At the SevenNet-0 (machine-learned potential) level, ZrNb3O8 (zirconium niobium oxide) (space group P2/m) shows a unit cell volume (12 atoms) of 151.2 Å³.
According to DFT-PBE, Na2Pt (space group P63/mmc) has a cell volume (6 atoms) of 130.0 Å³.
According to DFT-PBEsol, Lu5YCr2O12 (lutetium yttrium chromium oxide) (space group P1) has a cell volume V (20 atoms) of 252.8 Å³ and a volume per atom of 12.64 Å³.
At the DFT-PBE level, SrZrPt2Bi2 (space group R3m) shows a conventional cell volume (hexagonal axes) of 483.4 Å³, a number of formula units Z of 3 and a volume per atom of 26.85 Å³.
At the PET-OMat-S (machine-learned potential) level, Zr4S7Se (space group R3m) shows a conventional cell volume (hexagonal axes) of 874.2 Å³ and a number of formula units Z of 3.
At the rev-vdW-DF2 level, ScBC (space group P63/mmc) shows a unit cell volume (Z = 2) of 53.28 Å³.
According to DFT-PBEsol, Ga5Si (gallium silicide) (space group P-62m) has a cell volume of 103.3 Å³, a number of atoms in the cell of 6 and a volume per atom of 17.22 Å³.
At the r²SCAN+U level, CaCo5O10 (calcium cobalt oxide) (space group Cc) shows a unit cell volume of 746.9 Å³ and a number of formula units Z of 4.
At the DFT-HSE06 level, RbNaPb2SbAs (space group Cm) shows a unit cell volume of 831.4 Å³ and a number of formula units Z of 4.
According to DFT-r2SCAN, Li2NdErSe4 (lithium neodymium erbium selenide) (space group P2/m) has a unit-cell volume of 190.6 Å³, a number of formula units Z of 1 and a volume per atom of 23.82 Å³.
At the PET-OMat-S (machine-learned potential) level, W2P (space group I4/mcm) shows a unit cell volume of 173.6 Å³ and a number of atoms in the cell of 12.
At the DFT-PBEsol level, ZnPbF6 (space group P-3) shows a unit cell volume of 294.9 Å³ and a number of atoms in the cell of 24.
At the PET-OMat-S (machine-learned potential) level, PbSb (space group P4/mmm) shows a cell volume V (Z = 1) of 64.22 Å³ and a volume per atom of 32.11 Å³.
According to DFT-r2SCAN, the Lu-Y-Fe-Al compound Lu2YFe3Al3 (space group R-3m) has a unit cell volume (hexagonal axes) of 956.3 Å³, a number of formula units Z of 6 and a volume per atom of 17.71 Å³.
According to DFT-r2SCAN, the V-Cu-Sn compound V2CuSn (space group Imm2) has a cell volume (8 atoms) of 123.7 Å³.
At the DFT-r2SCAN level, Mo2TiN3 (space group P-6m2) shows a volume of the unit cell (Z = 1) of 59.73 Å³ and a volume per atom of 9.956 Å³.
At the MACE-MPA-0 (machine-learned potential) level, Ta4SbC2As (space group P-6m2) shows a unit cell volume of 119.7 Å³ and a number of atoms in the cell of 8.
At the r²SCAN+rVV10 level, GdSb (gadolinium antimonide) (space group Fm-3m) shows a unit cell volume (Z = 4) of 242.5 Å³.
According to PET-OMAD-S (machine-learned potential), Si6CGe5 (space group C2) has a volume of the conventional unit cell of 451.8 Å³, a number of formula units Z of 2 and a volume per atom of 18.83 Å³.
At the DFT-PBE level, Er2Ni4GaSi3 (erbium nickel gallium silicide) (space group P4mm) shows a unit cell volume (Z = 1) of 151.2 Å³ and a volume per atom of 15.12 Å³.
At the OFR2 level, Hf2Zr3N4 (space group P-3m1) shows a cell volume V of 117.3 Å³, a number of formula units Z of 1 and a volume per atom of 13.03 Å³.
At the DFT-PBE level, Zn2SnSiO6 (space group R3) shows a unit-cell volume (hexagonal axes) of 318.6 Å³, a number of formula units Z of 3 and a volume per atom of 10.62 Å³.
According to optB86b-vdW, NaZr3Te6 (sodium zirconium telluride) (space group P-31m) has a unit-cell volume of 313.6 Å³, a number of atoms in the cell of 10 and a volume per atom of 31.36 Å³.
At the HSE06+D3 level, BaO4Br2 (space group Ccce) shows a volume of the unit cell (28 atoms) of 553.2 Å³.